rhombohedral SrCaAu4Zn2 [R-3m, no. 166] by r2SCAN => E above hull 46 meV atom⁻¹, energy of cohesion 3.16 eV atom⁻¹, DOS at EF 0.40 per eV per atom, unrenormalised electronic heat capacity coefficient 7.52 mJ/(mol K²), calculated density 9.73 g cm⁻³, formation energy per atom including spin-orbit coupling -0.604 eV atom⁻¹
Sr2YZn4Si4 [Immm] by r2SCAN => E above hull 20 meV atom⁻¹, energy of cohesion 3.42 eV atom⁻¹, DOS at EF 0.35 per eV per atom, unrenormalised electronic heat capacity coefficient 9.1 mJ/(mol K²), calculated density 4.76 g cm⁻³
orthorhombic dicesium tetrabromocuprate (Cs2CuBr4) [Pnma, no. 62] by r2SCAN+rVV10 => heat capacity Cv at 50 K 114.1 J/(mol K), heat capacity Cv at 100 K 149.1 J/(mol K), heat capacity Cv at 200 K 166.6 J/(mol K), heat capacity Cv at 298 K 170.8 J/(mol K), heat capacity Cv at 600 K 173.6 J/(mol K), heat capacity Cv at 1000 K 174.3 J/(mol K)
orthorhombic Ti3Rh4Ga [Pmma, no. 51] by r2SCAN => E above hull 47 meV atom⁻¹, energy of cohesion 5.67 eV atom⁻¹, DOS at EF 0.75 per eV per atom, unrenormalised electronic heat capacity coefficient 14.24 mJ/(mol K²), calculated density 8.99 g cm⁻³
LaGeSi [I-4m2] by r2SCAN => E above hull 27 meV atom⁻¹, energy of cohesion 4.87 eV atom⁻¹, DOS at EF 0.51 per eV per atom, unrenormalised electronic heat capacity coefficient 3.60 mJ/(mol K²), calculated density 5.77 g cm⁻³
rhombohedral dimolybdenum trioxide (Mo2O3) [R-3c, no. 167], +0.5% uniaxial strain along [11-20] by PBEsol+DMFT => Sommerfeld coefficient γ 1.190 mJ/(mol K²)
amorphous Si0.263C0.442N0.295:H (5 at.% H, density 2.903 g/cm³) by r2SCAN+rVV10 (remark: a learned potential made the glass; the alloy has partly unmixed) => vibrational entropy (300 K) 0.933 k_B per atom, zero-point energy 141 meV atom⁻¹
orthorhombic Ba2PdZn [Amm2, no. 38] by r2SCAN+rVV10, harmonic, at constant volume => constant-volume heat capacity at 298 K (r2SCAN, harmonic approximation) 98.4 J/(mol K)